DFT results

Hf2TiN (hafnium titanium nitride) (space group P6_3/mmc)
functional: TM
density of states within about 0.2 eV of the Fermi level: 0.863 states/eV per atom

intermetallic Cu2Pt3 (space group P-3m1)
functional: LDA
density of states within about 0.2 eV of the Fermi level: 1.476 states/eV per atom

ZrTi2Ru3 (space group P4/mmm)
functional: LDA
density of states within about 0.2 eV of the Fermi level: 0.283 states/eV per atom

Zr2CoGe2 (zirconium cobalt germanide) (space group C2/m), under 20 GPa
functional: r2SCAN
density of states within about 0.2 eV of the Fermi level: 0.496 states/eV per atom

ScPt5Sb (space group P4/mmm), +3.6% uniaxial strain along [100]
functional: r2SCAN
density of states within about 0.2 eV of the Fermi level: 0.146 states/eV per atom
energy relative to the unstrained cell: 10.84 meV/atom
uniaxial stress, positive in tension: 5.757 GPa

PtInSi (space group F-43m)
functional: r2SCAN+rVV10
density of states within about 0.2 eV of the Fermi level: 0.338 states/eV per atom
mean Fermi velocity: 9.531 10⁵ m/s
Drude plasma energy (mean over directions): 6.863 eV
resistivity times mean free path, ρλ (mean over directions): 11.27 10⁻¹⁶ Ω m²

ZrNiGe (zirconium nickel germanide) (space group P4/nmm)
functional: HSE06
density of states within about 0.2 eV of the Fermi level: 0.271 states/eV per atom

intermetallic Pt2Cu (space group P6_3/mmc), (0001) surface, slab thickness = 6.6 Å
functional: r2SCAN
remark: doubtful
density of states within about 0.2 eV of the Fermi level: 1.137 states/eV per atom

ordered Ta0.2Nb0.8 (space group C2/m)
functional: optB86b-vdW
density of states within about 0.2 eV of the Fermi level: 1.499 states/eV per atom

CdSnTe2 (cadmium tin telluride) (space group P4/mmm)
functional: r2SCAN
density of states within about 0.2 eV of the Fermi level: 0.183 states/eV per atom
mean Fermi velocity: 7.260 10⁵ m/s
shear modulus (Hill average): 24.70 GPa
Young's modulus (Hill average): 63.36 GPa
elastic constant C11: 80.36 GPa
elastic constant C12: 43.99 GPa

intermetallic Ta3Cr5 (space group P4/mmm), lattice fixed to that of V3Cr5
functional: PBEsol
density of states within about 0.2 eV of the Fermi level: 0.536 states/eV per atom

HfMn2As2 (space group I4/mmm), on the lattice of HfMn2P2
functional: r2SCAN+SOC
density of states within about 0.2 eV of the Fermi level: 0.643 states/eV per atom

BaNi2P2 (barium nickel phosphide) (space group I4/mmm), +3.6% (001) biaxial strain, out-of-plane dimension fixed
functional: r2SCAN
density of states within about 0.2 eV of the Fermi level: 0.668 states/eV per atom
energy relative to the unstrained cell: 24.99 meV/atom
mean in-plane stress, positive in tension: 5.651 GPa

BaSr2CaZn (space group P4/mmm)
functional: MS2
density of states within about 0.2 eV of the Fermi level: 1.334 states/eV per atom

Sc2Pt4AlSi (scandium platinum aluminum silicide) (space group Amm2), (0 1 0) surface, slab thickness = 7.1 Å
functional: PBEsol
density of states within about 0.2 eV of the Fermi level: 0.479 states/eV per atom

intermetallic Pt2Ni (space group I4/mmm), (0 0 1) surface, slab thickness = 11.0 Å
functional: r2SCAN
density of states within about 0.2 eV of the Fermi level: 0.903 states/eV per atom
spin polarisation near the Fermi level: -57.41 %
largest spin moment on one atom: 1.115 μB
orbital moment of the most magnetic element: 0.029 μB

Ti5Ru6As (titanium ruthenium arsenide) (space group Immm), (0 0 1) surface, slab thickness = 19.3 Å
functional: r2SCAN
density of states within about 0.2 eV of the Fermi level: 0.469 states/eV per atom

intermetallic WPtNi6 (space group P4/mmm)
functional: HSE06
density of states within about 0.2 eV of the Fermi level: 0.333 states/eV per atom

Ta4W2Ti3 (space group P-3m1), on the lattice of Ta4W2Mo3
functional: rev-vdW-DF2
density of states within about 0.2 eV of the Fermi level: 1.411 states/eV per atom

Nb2Mo3 (space group P4/mmm), (110) surface, 6.7 Å film
functional: PBEsol
density of states within about 0.2 eV of the Fermi level: 1.188 states/eV per atom

Ti4AlSiN2 (space group P-6m2), (11-20) surface, 5.9 Å film
functional: HSE12s
density of states within about 0.2 eV of the Fermi level: 0.387 states/eV per atom

intermetallic Mo4Cu3 (space group Fmmm), uniaxial [001] strain of +1.2%
functional: HSE06
density of states within about 0.2 eV of the Fermi level: 0.572 states/eV per atom

TiZn2Si (titanium zinc silicide) (space group P4/mmm), +2% (001) biaxial strain
functional: rSCAN
density of states within about 0.2 eV of the Fermi level: 0.286 states/eV per atom
mean Fermi velocity: 6.536 10⁵ m/s
energy relative to the unstrained cell: 8.628 meV/atom
mean in-plane stress, positive in tension: 5.121 GPa

Sc2GaC (scandium gallium carbide) (space group P6_3/mmc)
functional: rev-vdW-DF2
density of states within about 0.2 eV of the Fermi level: 0.696 states/eV per atom